Simulation summary

At the r²SCAN level, Ga4PtCo3 in P4/mmm, tetragonal shows a unit cell volume (8 atoms) of 100.3 Å³.

According to GGA-PBEsol, Al2Ga3P2Sb3 in R3m, rhombohedral has a conventional cell volume (hexagonal axes) of 752.8 Å³ and a number of atoms in the cell of 30.

According to r²SCAN, CoFeGe2 in Cmmm, orthorhombic has a volume of the unit cell (Z = 6) of 336.2 Å³.

At the PET-OMat-S (machine-learned potential) level, Ga8NP7 in P-4m2, tetragonal shows a unit cell volume (16 atoms) of 312.3 Å³.

At the BEEF-vdW level, MgZr3 in I4/mmm shows a conventional cell volume (Z = 2) of 180.5 Å³.

At the r²SCAN+rVV10 level, K5As2O4N9 in Cm, monoclinic shows a volume of the unit cell (Z = 2) of 702.0 Å³.

According to r²SCAN, Fe3Yb2Si5 in P4/mnc, tetragonal has a unit cell volume of 575.6 Å³, a number of atoms in the cell of 40 and a volume per atom of 14.39 Å³.

According to rVV10, C14H6Br2O2 in P-1 has a volume of the conventional unit cell of 550.8 Å³ and a number of atoms in the cell of 48.

According to r²SCAN+rVV10, NpMnNa2Te4 in P2/m, monoclinic has a cell volume (Z = 1) of 239.8 Å³ and a volume per atom of 29.97 Å³.

At the vdW-DF-cx level, WTe2 in R3m, rhombohedral shows a cell volume V (hexagonal axes) of 229.5 Å³ and a number of atoms in the cell of 9.

According to HSE, Zn4CdMgO6 in Cm, monoclinic has a unit cell volume (Z = 2) of 303.7 Å³ and a volume per atom of 12.65 Å³.

According to HSE, OsSb2O6 in C2/c, monoclinic has a unit cell volume (Z = 8) of 920.2 Å³.

According to GGA-PBEsol, rutile CrO2 in P42/mnm has a cell volume V (Z = 2) of 55.86 Å³.

According to r²SCAN, WC-type HfS in P-6m2 has a volume of the unit cell of 34.04 Å³, a number of formula units Z of 1 and a volume per atom of 17.02 Å³.

According to GGA-PBE, CoFe2MnB2 in Cm, monoclinic has a cell volume of 106.1 Å³ and a number of atoms in the cell of 12.

At the PET-OMAD-S (machine-learned potential) level, Ga2Sc3N5 in Immm, orthorhombic shows a unit cell volume of 211.0 Å³ and a number of formula units Z of 2.

At the PET-OMat-S (machine-learned potential) level, Ta3CN2 in Ama2 shows a unit-cell volume of 281.8 Å³, a number of formula units Z of 4 and a volume per atom of 11.74 Å³.

At the r²SCAN level, SnNbAs in P4/nmm, tetragonal shows a volume of the conventional unit cell (6 atoms) of 119.7 Å³.

According to r²SCAN, Mn5FeGe3 in P63/mcm has a volume of the conventional unit cell (18 atoms) of 248.9 Å³.

At the GGA-PBEsol level, HgSbAs in R3m shows a volume of the conventional unit cell (hexagonal axes, Z = 3) of 231.8 Å³.

According to HSE, Nb4Li2O11 in C2/c, monoclinic has a volume of the unit cell of 812.6 Å³, a number of atoms in the cell of 68 and a volume per atom of 11.95 Å³.

According to r²SCAN, AlScO3 in R3m, rhombohedral has a volume of the conventional unit cell (hexagonal axes, 15 atoms) of 150.7 Å³.

At the GGA-PBE level, NbTaP2O10 in P4mm, tetragonal shows a unit cell volume of 173.5 Å³, a number of formula units Z of 1 and a volume per atom of 12.39 Å³.

According to LDA, PAs in R3m, rhombohedral (remark: doubtful: it relaxed to a cell whose proportions differ from the given one's by over 8%) has a volume of the unit cell (hexagonal axes) of 107.4 Å³ and a number of formula units Z of 3.